Computed values

Within PET-OMat-S (machine-learned potential), CoTaN2 (P-6m2, No. 187) is found to have a volume of the unit cell (Z = 1) of 40.98 Å³.

CaB2S4 (Cccm, No. 66) was studied in HISS+SOC, where its unit cell volume (Z = 4) equals 500.4 Å³ and its volume per atom equals 17.87 Å³.

Within r2SCAN, In3Ga2PSb4 (R3m, No. 160) is found to have a unit cell volume (hexagonal axes) of 927.4 Å³, a number of formula units Z of 3 and a volume per atom of 30.91 Å³.

Within r2SCAN, Dy3GaTe2 (C2/m, No. 12) is found to have a cell volume V of 677.8 Å³ and a number of formula units Z of 4.

Hf3Zr2O4N (R3m, No. 160) was studied in PBEsol, where its unit-cell volume (hexagonal axes, 30 atoms) equals 348.5 Å³.

Within r2SCAN, WTi2IrO8 (Cmm2, No. 35) is found to have a unit cell volume (24 atoms) of 259.8 Å³.

Within PBEsol, Ba2YNbO6 (Fm-3m, No. 225) is found to have a volume of the conventional unit cell (40 atoms) of 594.7 Å³.

Within r2SCAN, ScCo3Si2 (C2/m, No. 12) is found to have a unit cell volume of 461.9 Å³, a number of formula units Z of 6 and a volume per atom of 12.83 Å³.